First-principles data

Compound, Symmetry, Theory, Result
InGaN2, R3m, r²SCAN, cell volume (hexagonal axes) 162.1 Å³; number of formula units Z 3; volume per atom 13.51 Å³
perovskite KMgF3, Pm-3m, PBEsol+D3, volume of the unit cell (5 atoms) 63.25 Å³; volume per atom 12.65 Å³
iron cobalt boride FeCoB, "Fmmm, No. 69", PET-OMat-S (machine-learned potential), unit cell volume 211.8 Å³; number of formula units Z 8
Hf2SnV2S10, P-3m1, r²SCAN+rVV10, volume of the unit cell 309.2 Å³; number of formula units Z 1
ZnSnPAs, I212121, r²SCAN, conventional cell volume (16 atoms) 382.4 Å³
Cd3MgSe3Te, P3m1, r²SCAN, volume of the conventional unit cell (8 atoms) 239.7 Å³
Hf2NiAsP, P63/mmc, GGA-PBEsol, volume of the unit cell (Z = 2) 159.3 Å³
indium aluminum oxide InAlO3, "R3m, No. 160", GGA-PBEsol, "cell volume (hexagonal axes, Z = 6) 340.2 Å³"
ScGaAlN3, P-3m1, r²SCAN+SOC, unit cell volume 116.1 Å³; number of formula units Z 2
ZrS (zirconium monosulfide), "P4/nmm, No. 129", DFT-LDA, volume of the conventional unit cell 67.75 Å³; number of formula units Z 2; volume per atom 16.94 Å³
cadmium zinc sulfide CdZnS2, "P-4m2, No. 115", PET-OMAD-S (machine-learned potential), volume of the conventional unit cell 87.35 Å³; number of atoms in the cell 4
intermetallic Y2Ni2Al, "Immm, No. 71", r²SCAN, cell volume V (Z = 2) 186.8 Å³